First-principles data

InLi2Pd (#216) | PBE | volume of the conventional unit cell (16 atoms): 262.6 Å³
Pd2RhTe3 (#62) | r²SCAN | unit cell volume (Z = 4): 508.8 Å³
N2O3Zr8 (#166) | r²SCAN | volume of the unit cell (hexagonal axes): 575.6 Å³ | number of atoms in the cell: 39 | volume per atom: 14.76 Å³
CsFO5TcW (#74) | r²SCAN+U | volume of the unit cell: 554.8 Å³ | number of formula units Z: 4 | volume per atom: 15.41 Å³
Nb2O5 (niobium pentoxide) (#10) | PBE | volume of the unit cell: 98.94 Å³ | number of formula units Z: 1
ordered La2Rh2Al0.5In0.5 (#12) | PBEsol | cell volume V: 443.0 Å³ | number of atoms in the cell: 20
L12 Cu3Al (Pm-3m) | BEEF-vdW | unit cell volume (Z = 1): 51.07 Å³
Nb4RbS4Ta22 (#123) | r²SCAN | unit cell volume (31 atoms): 593.6 Å³
F6HfHg (#148) | r²SCAN | cell volume V (hexagonal axes, Z = 3): 390.5 Å³
SrPbTi2O6 (Fm-3m) | PET-OMAD-S (machine-learned potential) | volume of the unit cell (Z = 4): 476.5 Å³
CuPt-ordered Ga2PAs (R3m) | PBE | unit cell volume (hexagonal axes, 12 atoms): 270.6 Å³
Au8Ge (#139) | HSE06 | unit cell volume: 317.6 Å³ | number of atoms in the cell: 18
BeMg4SSe4 (R3m) | r²SCAN | unit-cell volume (hexagonal axes, Z = 3): 711.1 Å³
TiTa2Ru (Immm) | PET-MAD-S 1.6 (machine-learned potential) | cell volume: 131.5 Å³ | number of atoms in the cell: 8
Cd2Pb4SnTe7 (#160) | r²SCAN | unit cell volume (hexagonal axes, 42 atoms): 1364 Å³
CoMgO2 (#47) | PBEsol | cell volume (4 atoms): 36.43 Å³ | volume per atom: 9.107 Å³
CsMg4P3 (#166) | r²SCAN+rVV10 | unit cell volume (hexagonal axes): 593.5 Å³ | number of formula units Z: 3 | volume per atom: 24.73 Å³
MnO3Tl (#161) | PBE | unit cell volume (hexagonal axes, 30 atoms): 346.5 Å³ | volume per atom: 11.55 Å³
NaNi5O6 (#12) | r²SCAN | unit cell volume: 220.3 Å³ | number of formula units Z: 2 | volume per atom: 9.180 Å³
KS2Sc (#166) | HSE06 | cell volume V (hexagonal axes, 12 atoms): 276.1 Å³
Co2NiPdN (P4/mmm) | r²SCAN | cell volume (Z = 1): 54.30 Å³
Sn3Ti5 (#193) | r²SCAN | volume of the conventional unit cell: 303.7 Å³ | number of formula units Z: 2
Ag2Se (Cmcm) | r²SCAN | cell volume (12 atoms): 274.8 Å³
BeGeNa2S4 (#82) | HSE06 | unit cell volume (16 atoms): 333.5 Å³ | volume per atom: 20.84 Å³